Calculated properties

At the r2SCAN level, a Eu/AlGaSb2(110) stack shows a specific interface energy γi of -2.46 J/m². At the r2SCAN+rVV10 level, NpI3Br [Cmcm] shows an effective mass of holes in the a direction of 1.4 m_e and an effective mass of holes in the b direction of 2.7 m_e.